We ran DFT-r2SCAN on monoclinic Ga19Co6 (C2/m, no. 12) and found that its V/N is 14 Å3/atom.